formula, space group, system, theory, remark, result
zinc-blende ZnS, F-43m, Ag on Zn's site next to a vacancy of Zn, HSE06, Ag_Zn–v_Zn(+1) can rearrange into a lower defect; the host may rearrange around Ag_Zn–v_Zn(+1); Ag_Zn–v_Zn can rearrange into a lower defect; the host may rearrange around v_Zn(+1), binding energy (positive if they attract) (Fermi level at the valence band's top) 0.50 eV
rutile SnO2, -, In–F defect pair (In_Sn–F_O), r2SCAN, -, binding energy (positive if they attract) (F_O(+1) + In_Sn(-1) → F_O–In_Sn(0)) 0.73 eV
4H-SiC, P63mc, Cl on C's site next to Sc on Si's site, r2SCAN, -, binding energy (positive if they attract) (Cl_C(+3) + Sc_Si(-1) → Cl_C–Sc_Si(+2)) 2.25 eV; binding energy (positive if they attract) (Cl_C(+2) + Sc_Si(-1) → Cl_C–Sc_Si(+1)) 1.83 eV; binding energy (positive if they attract) (Cl_C(+1) + Sc_Si(-1) → Cl_C–Sc_Si(0)) 1.36 eV; binding energy (positive if they attract) (Cl_C(0) + Sc_Si(-1) → Cl_C–Sc_Si(-1)) 0.93 eV; binding energy (positive if they attract) (Cl_C(-1) + Sc_Si(-1) → Cl_C–Sc_Si(-2)) 0.71 eV
theta-Al2O3, -, vacancy–Hf defect pair (Va_Al–Hf_Al), HSE06, v_Al(-3) may not be converged, binding energy (positive if they attract) (Hf_Al(+1) + v_Al(-3) → Hf_Al–v_Al(-2)) 1.65 eV
β-Ga2O3, -, Li–Li defect pair (Li_i–Li_Ga), PBE0, -, binding energy (positive if they attract) (Li_Ga(0) + Li_i(+1) → Li_Ga–Li_i(+1)) 0.81 eV; binding energy (positive if they attract) (Li_Ga(-1) + Li_i(+1) → Li_Ga–Li_i(0)) 1.17 eV; binding energy (positive if they attract) (Li_Ga(-2) + Li_i(+1) → Li_Ga–Li_i(-1)) 1.77 eV
ordered Hf0.5Zr0.5O2, Pc, "W–La defect pair (W_Hf–La_Hf), an ordered alloy", r2SCAN, -, binding energy (positive if they attract) (La_Hf(0) + W_Hf(+2) → La_Hf–W_Hf(+2)) 0.22 eV; binding energy (positive if they attract) (La_Hf(-1) + W_Hf(+2) → La_Hf–W_Hf(+1)) 0.48 eV; binding energy (positive if they attract) (La_Hf(-1) + W_Hf(+1) → La_Hf–W_Hf(0)) 0.32 eV; binding energy (positive if they attract) (La_Hf(-1) + W_Hf(0) → La_Hf–W_Hf(-1)) 0.06 eV; binding energy (positive if they attract) (La_Hf(-1) + W_Hf(-1) → La_Hf–W_Hf(-2)) 0.02 eV
wurtzite GaN, -, S–Mn defect pair (S_N–Mn_Ga), r2SCAN, -, binding energy (positive if they attract) (Mn_Ga(+1) + S_N(+1) → Mn_Ga–S_N(+2)) -0.22 eV; binding energy (positive if they attract) (Mn_Ga(0) + S_N(+1) → Mn_Ga–S_N(+1)) 0.35 eV; binding energy (positive if they attract) (Mn_Ga(-1) + S_N(+1) → Mn_Ga–S_N(0)) 0.74 eV
zircon-type HfSiO4, -, B–B defect pair (B_Si–B_Si), HSE06, -, binding energy (positive if they attract) (B_Si(-1) + B_Si(-1) → B_Si–B_Si(-2)) -0.15 eV
wurtzite AlN, P6_3mc, C–B defect pair (C_N–B_Al), HSE06, B_Al–C_N(+5) has rearranged away from the named sites; B_Al–C_N(+5) may not be converged; C_N(+5) may not be converged, binding energy (positive if they attract) (Fermi level at the valence band's top) 2.85 eV
m-ZrO2, -, Ti–Mg defect pair (Ti_Zr–Mg_Zr), r2SCAN, -, binding energy (positive if they attract) (Mg_Zr(0) + Ti_Zr(0) → Mg_Zr–Ti_Zr(0)) 0.19 eV; binding energy (positive if they attract) (Mg_Zr(-2) + Ti_Zr(0) → Mg_Zr–Ti_Zr(-2)) 0.21 eV; binding energy (positive if they attract) (Mg_Zr(-2) + Ti_Zr(-1) → Mg_Zr–Ti_Zr(-3)) -0.30 eV
monoclinic HfO2, -, N–N defect pair (N_i–N_i), PBE0, N_i–N_i(+6) may not be converged; N_i can rearrange into a lower defect, binding energy (positive if they attract) (N_i(+3) + N_i(+3) → N_i–N_i(+6)) -1.22 eV
bixbyite In2O3, Ia-3, Al on In's site next to Mg on In's site, PBE0, the host may rearrange around Al_In–Mg_In(+1), binding energy (positive if they attract) (Al_In(+1) + Mg_In(0) → Al_In–Mg_In(+1)) 0.19 eV